DFT results

[r2SCAN+rVV10] indium sulfide (In2S3) (P61), at T = 300 K: phonon frequency below which 50% of the heat is carried for a grain size of 100 nm = 31 cm^-1, phonon frequency below which 90% of the heat is carried for a grain size of 100 nm = 80 cm^-1
[r2SCAN+rVV10] BaSr2S3 (P-3m1), at 600 K: phonon frequency below which 50% of the heat is carried for a grain size of 100 nm = 67 cm^-1, phonon frequency below which 90% of the heat is carried for a grain size of 100 nm = 139 cm^-1
[r2SCAN+U+rVV10] cobalt gold fluoride (CoAuF6) (P-1), at T = 300 K: phonon frequency below which 50% of the heat is carried for a grain size of 100 nm = 50 cm^-1, phonon frequency below which 90% of the heat is carried for a grain size of 100 nm = 199 cm^-1
[r2SCAN+rVV10] AgISe3 (Pmna), at T = 300 K: phonon frequency below which 50% of the heat is carried for a grain size of 100 nm = 20 cm^-1, phonon frequency below which 90% of the heat is carried for a grain size of 100 nm = 47 cm^-1
[r2SCAN] strontium calcium tungsten nitride (SrCa2WN4) (Pbca), at T = 600 K: phonon frequency below which 50% of the heat is carried for a grain size of 100 nm = 46 cm^-1, phonon frequency below which 90% of the heat is carried for a grain size of 100 nm = 125 cm^-1
[r2SCAN] La2OS2 (Cmc21), at T = 600 K: phonon frequency below which 50% of the heat is carried for a grain size of 100 nm = 52 cm^-1, phonon frequency below which 90% of the heat is carried for a grain size of 100 nm = 207 cm^-1
[r2SCAN] Li3Sr2C6O6N6F (P63/m), at 300 K: phonon frequency below which 50% of the heat is carried for a grain size of 100 nm = 72 cm^-1, phonon frequency below which 90% of the heat is carried for a grain size of 100 nm = 179 cm^-1
[r2SCAN+rVV10] Pb2Bi2Te5 (P-3m1), at 300 K: phonon frequency below which 50% of the heat is carried for a grain size of 100 nm = 33 cm^-1, phonon frequency below which 90% of the heat is carried for a grain size of 100 nm = 60 cm^-1
[r2SCAN+rVV10] AlGeTe (R-3m), at T = 300 K: phonon frequency below which 50% of the heat is carried for a grain size of 100 nm = 74 cm^-1, phonon frequency below which 90% of the heat is carried for a grain size of 100 nm = 120 cm^-1
[r2SCAN+U] magnesium nickel manganese oxide (Mg3Ni3MnO8) (R-3m), at T = 300 K: phonon frequency below which 50% of the heat is carried for a grain size of 100 nm = 124 cm^-1, phonon frequency below which 90% of the heat is carried for a grain size of 100 nm = 337 cm^-1
[r2SCAN+rVV10] barium indium phosphide (BaIn2P2) (P21/m), at T = 600 K: phonon frequency below which 50% of the heat is carried for a grain size of 100 nm = 51 cm^-1, phonon frequency below which 90% of the heat is carried for a grain size of 100 nm = 105 cm^-1
[r2SCAN] titanium platinum bismuth antimonide (Ti3Pt4Bi2Sb2) (I-42m), at T = 300 K: phonon frequency below which 50% of the heat is carried for a grain size of 100 nm = 50 cm^-1, phonon frequency below which 90% of the heat is carried for a grain size of 100 nm = 105 cm^-1
[r2SCAN+rVV10] magnesium manganese telluride (MgMnTe2) (P-4m2), at T = 300 K: phonon frequency below which 50% of the heat is carried for a grain size of 100 nm = 42 cm^-1, phonon frequency below which 90% of the heat is carried for a grain size of 100 nm = 84 cm^-1
[r2SCAN] Hg2P4SiSn (I-4), at T = 600 K: phonon frequency below which 50% of the heat is carried for a grain size of 100 nm = 33 cm^-1, phonon frequency below which 90% of the heat is carried for a grain size of 100 nm = 115 cm^-1
[r2SCAN] beta-HfS3Sr, at T = 600 K: phonon frequency below which 50% of the heat is carried for a grain size of 100 nm = 49 cm^-1, phonon frequency below which 90% of the heat is carried for a grain size of 100 nm = 129 cm^-1
[r2SCAN+rVV10] PdBr2 (C2/c), at 600 K: phonon frequency below which 50% of the heat is carried for a grain size of 100 nm = 71 cm^-1, phonon frequency below which 90% of the heat is carried for a grain size of 100 nm = 112 cm^-1